Computed values

formula, space group, case, lab value, functional, remark, result
Ti2FeIrSb2, R3m, 193Ir Mössbauer spectrum, -, r2SCAN meta-GGA, -, Ir isomer shift relative to Ir metal 0.59 mm/s
CuSc3O, Cmcm, -, -, r2SCAN meta-GGA, -, median phonon energy weighted by contribution to the resistivity at 77 K 16 meV
amorphous Si26.7Sr8.6Al5.8O35.3N23.6, -, -, -, r²SCAN+rVV10, a learned potential made the glass, mass per unit volume 3.18 g/cm^3
Ag5YbRa2S6, C2/m, -, -, r2SCAN meta-GGA, -, centre of gravity of the occupied S 3p states with respect to the Fermi energy -2.40 eV
Mo3VS7Se, Cm, at the lattice parameters of TaMo3S7Se, -, r²SCAN+D3(BJ), -, density of states within about 0.4 eV of the Fermi energy 0.282 states/eV per atom
RuCo3Sc2, R-3m, -, -, r2SCAN meta-GGA, -, shortest Co–Co distance 2.47 Å; first-neighbor distance r(Co–Ru) 2.50 Å; first-neighbor distance r(Sc–Ru) 2.90 Å
barium metatitanate, C2221, -, BaTiO3 (P4mm): bulk modulus 162 GPa, r2SCAN meta-GGA, -, pressure coefficient of the band gap dE_g/dP -33.8 meV/GPa; theoretical change in band gap per unit volumetric strain 4.10 eV; theoretical rate of change of the minimum vertical gap with the natural logarithm of volume 4.10 eV; bulk modulus (K) 121 GPa
Ce2Ru2Al, -, "(010) film, about 10 Å thick, with Lu for the outermost Ce", -, HSE06 hybrid DFT, -, theoretical band-gap energy 0.00 eV
CuBiTe2, Pnma, -, -, r2SCAN meta-GGA, -, theoretical density 7.20 g/cm^3; E_compound − E_competing phases 42 meV per atom; cohesive energy (E_coh) 2.83 eV atom⁻¹
MnCoNi2, P4/mmm, -, -, r2SCAN meta-GGA, -, log-log slope of magnetic moment versus volume 0.48; bulk modulus (K) 173 GPa
Hf3Sc, P63/mmc, -, -, r2SCAN meta-GGA, -, scandium 3d density of states at the Fermi energy per eV per scandium atom 0.47; hafnium 5d density of states at the Fermi energy per eV per hafnium atom 0.57
AgRbBrCl2, P4/mmm, -, -, r²SCAN+rVV10, -, formation energy per atom -1.25 eV atom⁻¹
Mg4PtAg, C2/m, -, -, r2SCAN meta-GGA, -, "spectral width of the hyperbolic regime 0.00 eV; mean ε2 over 800–2500 nm (interband only, no Drude term) 34"
ordered Sc0.5Ga0.5N, R-3m, "ε_[0001] = -2%, uniaxial", -, r²SCAN+rVV10, -, E_strained − E_unstrained 5.667 meV per atom; axial stress under uniaxial loading (tensile positive) -8.529 GPa
CrTi3V2(PO4)6, R3, -, -, r²SCAN+U, -, distance to the convex hull 8 meV per atom; theoretical density 3.29 g/cm^3
AgK2Sb, Cmcm, potassium-site strontium, -, r²SCAN+rVV10 with HSE06 band edges, -, (0/1+) defect level above the top of the valence band 1.64 eV; (0/1+) defect level below the bottom of the conduction band 0.05 eV
SnHg2Cl2, R-3m, -, -, r²SCAN+rVV10, -, distance to the convex hull 165 meV per atom; cohesive energy (E_coh) 2.08 eV atom⁻¹; theoretical density 6.19 g/cm^3; formation energy per atom including spin-orbit coupling -0.532 eV atom⁻¹
SnRh, Pnma, -, -, TM, -, density of states within about 0.2 eV of the Fermi energy 0.426 states/eV per atom
Zn4TaZr5(110) slab, P4/mmm, 7.1 Å thick, -, r2SCAN meta-GGA, -, surface energy γ 1.83 J m-2
C8H24Cl6N2Re, Fm-3m, -, -, r²SCAN+rVV10, -, saturation magnetisation μ_0M_s 0.066 T
CrScCa2O6, P21/c, -, -, r²SCAN+U, -, K/μ 1.92; longitudinal sound velocity v_L 8.48 km s⁻¹; S-wave velocity V_S 4.70 km s⁻¹; average sound speed v_avg 5.23 km s⁻¹; Debye temperature (Θ_D) 694 K; minimum phonon thermal conductivity 2.0 W m-1 K-1
Al2GaPd5, Pbam, -, -, r2SCAN meta-GGA, -, n(Pd 4d) per atom summed over filled states 9.3; centre of gravity of the occupied Pd 4d states with respect to the Fermi energy -3.68 eV; n(Ga 4s) per atom summed over filled states 1.1; centre of gravity of the occupied Ga 4s states with respect to the Fermi energy -7.71 eV; n(Ga 4p) per atom summed over filled states 2.2; centre of gravity of the occupied Ga 4p states with respect to the Fermi energy -4.17 eV
Pb3Sn, P-4m2, -, -, RPA@r²SCAN, -, mixing energy relative to Sn and Pb in the Fd-3m structure 26.37 meV per atom
"CuAlTe2(103)/AgInSe2(103) interface, lattice match 2", -, -, -, r²SCAN+rVV10, not checked against measurements, hole barrier from CuAlTe2 into AgInSe2 0.61 eV; electron barrier from AgInSe2 into CuAlTe2 1.83 eV
Ag2CdSiSeS3, Cm, holes, -, r²SCAN with spin–orbit coupling, "The undoped crystal's own electrons and holes change the coefficient by 10 μV/K or more up to 10¹⁸ per cm³ at 900 K, and the second set's often at heavier doping and lower temperature too. Those values hang on the gap, and on giving electrons and holes the same relaxation time. r2SCAN usually makes a gap too narrow. HSE06 gives these bands a gap of 1.85 eV", Seebeck coefficient at 300 K and a carrier concentration of 1e+18 cm⁻³ 592 μV K⁻¹; Seebeck coefficient at 300 K and a carrier concentration of 1e+19 cm⁻³ 394 μV K⁻¹; Seebeck coefficient at 300 K and a carrier concentration of 1e+20 cm⁻³ 200 μV K⁻¹; Seebeck coefficient at 300 K and a carrier concentration of 1e+21 cm⁻³ 55 μV K⁻¹
Fm-3m NbC(100) on Pa-3 ZnSe2(100), -, -, -, r²SCAN+rVV10, this method failed a lab check: work of separation, W_sep 0.83 J m-2
"PbGe0.75Ti0.25O3/LaSc0.75Al0.25O3 heterojunction, (001) orientation, at the in-plane lattice constant of CaZr0.75Ti0.25O3", -, -, -, a dielectric-dependent hybrid with spin–orbit coupling, -, hole barrier from PbGe0.75Ti0.25O3 into LaSc0.75Al0.25O3 0.915 eV; theoretical band gap E_g of PbGe0.75Ti0.25O3 2.429 eV; theoretical band gap E_g of LaSc0.75Al0.25O3 6.298 eV
Ca2AsI, R-3m, -, -, r²SCAN and r²SCAN+rVV10, -, highest infrared-active longitudinal optical mode frequency 259 cm-1
amorphous Si18.2Ge7.4Ti5.4B2.7O66.2, -, -, -, r²SCAN+rVV10, a learned potential made the glass; the cells have voids, harmonic c_V at 100 K 0.257 J/g·K; harmonic c_V at 150 K 0.386 J/g·K; harmonic c_V at 200 K 0.492 J/g·K; harmonic c_V at 250 K 0.580 J/g·K; harmonic c_V at 300 K 0.653 J/g·K; harmonic c_V at 400 K 0.763 J/g·K
stillwellite-type LaSiBO5, P31, positive charge carriers (holes), -, r²SCAN with spin–orbit coupling, -, Seebeck coefficient at 600 K and a carrier concentration of 1e+18 cm⁻³ 743 μV K⁻¹; Seebeck coefficient at 600 K and a carrier concentration of 1e+19 cm⁻³ 544 μV K⁻¹; Seebeck coefficient at 600 K and a carrier concentration of 1e+20 cm⁻³ 345 μV K⁻¹; Seebeck coefficient at 600 K and a carrier concentration of 1e+21 cm⁻³ 135 μV K⁻¹
HfMnNaS4, Cm, -, -, r2SCAN meta-GGA, -, D(E_F) 0.18 per eV per atom
zirconium(IV) molybdate, Pmn21, -, -, r2SCAN meta-GGA, signs depend on the cell's orientation, second-order non-linear optical coefficient d33 -2.64 pm/V; second-order non-linear optical coefficient d31 -0.48 pm/V; second-order non-linear optical coefficient d32 -0.12 pm/V